HfZr3Sn2As2 in P3m1 by optB86b-vdW → enthalpy of formation -0.8 eV per atom
TiIrSi2 in Pmn21 by rSCAN (remark: doubtful: it includes the strain energy of another functional's geometry) → enthalpy of formation -0.6 eV per atom